Calculated properties

| compound | space group | case | method | result |
|---|---|---|---|---|
| FePO4·H2O | C2/c | at 600 kelvin | r²SCAN+U | median mean free path of heat carriers 8.2 nm; median v_g of heat-carrying phonons 3.3 km s⁻¹; median phonon lifetime (heat-carrying modes) 2.4 ps |
| (331) Fe2CrGe surface | Fm-3m | - | DFT-r2SCAN | surface energy per unit area 1.89 J/m² |